Computed values

Task: estimate the rVV10 result for Sn₂ZnO₃ (Pmmn, No. 59).
Answer: volume of the conventional unit cell 219.2 Å³ and number of formula units Z 2

Q: What does HSE06 give for CsAgTiO3 (C2/c)?
A: The conventional cell volume (Z = 4) is 469.4 Å³.

Task: estimate the MACE-MPA-0 (machine-learned potential) result for MgCoO₂ (Pmn2₁, No. 31) (remark: not the ground state).
Answer: volume of the conventional unit cell 98.03 Å³ and number of formula units Z 2

Task: estimate the r²SCAN result for Nb₄Mn₂Ir₄NiPtAl₄ (I4̄2m, No. 121).
Answer: unit cell volume 464.1 Å³ and number of atoms in the cell 32

Q: What does r²SCAN give for ScAu2O4 (I41/a)?
A: The volume of the unit cell is 333.0 Å³ and the number of formula units Z is 4.

Task: estimate the HSE06 result for Mg3ZnO4 (P63mc).
Answer: unit cell volume 189.3 Å³, number of formula units Z 2 and volume per atom 11.83 Å³

Q: What does PBEsol give for Co₄Ge (C2/c, No. 15)?
A: The unit cell volume (Z = 4) is 218.6 Å³ and the volume per atom is 10.93 Å³.

Task: estimate the r²SCAN result for Na₂Cu₅S₅ (P6₃/mmc, No. 194).
Answer: unit cell volume 412.8 Å³ and number of formula units Z 2

Task: estimate the MACE-MPA-0 (machine-learned potential) result for Ge2BiSbSe5 (Cm).
Answer: unit cell volume (18 atoms) 521.2 Å³

Task: estimate the r²SCAN result for Ca₄Fe₄O₁₁ (P1, No. 1).
Answer: volume of the unit cell (Z = 1) 216.6 Å³

Task: estimate the r²SCAN result for TiCuAl (Imma, No. 74).
Answer: volume of the unit cell (12 atoms) 173.7 Å³

Task: estimate the r²SCAN result for SrWN3 (C2/m).
Answer: unit cell volume (20 atoms) 303.6 Å³

Task: estimate the r²SCAN result for Fe₃CoNi₁₂ (P4/mmm, No. 123).
Answer: cell volume V 172.8 Å³ and number of atoms in the cell 16

Task: estimate the r²SCAN result for Si₃B₃N₇ (R3, No. 146).
Answer: unit cell volume (hexagonal axes) 317.9 Å³, number of atoms in the cell 39 and volume per atom 8.150 Å³

Task: estimate the HISS+SOC result for SrMgAgSi2 (I-4m2).
Answer: conventional cell volume 210.8 Å³ and number of atoms in the cell 10

Q: What does r²SCAN give for CaY5Pd6 (Immm)?
A: The conventional cell volume (24 atoms) is 515.0 Å³.